Computed values

AgCd2GaS4 in #31 | r²SCAN | bandgap temperature coefficient dE_g/dT at 300 K -0.40 meV/K | band gap ZPR -108 meV | ΔE_g at 300 K relative to the static-lattice gap -183 meV | change in band gap from 0 to 300 K -75 meV | directionally averaged high-frequency permittivity 5.70
Pr2(C2O4)(HPO3)2·4H2O in P-1 | r²SCAN (remark: The zero-point shift is larger than 1.5 eV, far beyond any that we have tested, so it's doubtful; By 300 K the gap moves by over half of itself, which is too much for a theory of second order; 4f levels left out) | electron-phonon contribution to the band gap temperature coefficient at 300 K (fixed lattice) -1.95 meV/K | band gap ZPR at fixed lattice parameters -1787 meV | electron-phonon renormalization of the band gap at 300 K (fixed lattice) -2212 meV
HfZr3O8 in #1 | r²SCAN | slope of E_g(T) at 300 K from lattice expansion alone -0.04 meV/K | implicit (lattice dilation) part of the zero-point bandgap correction -16 meV | lattice-expansion term of the band-gap renormalisation at 300 K -23 meV
ZnScRhO4 in #74 | r²SCAN | slope of E_g(T) at 300 K from lattice expansion alone -0.04 meV/K | implicit (lattice dilation) part of the zero-point bandgap correction -14 meV | lattice-expansion term of the band-gap renormalisation at 300 K -20 meV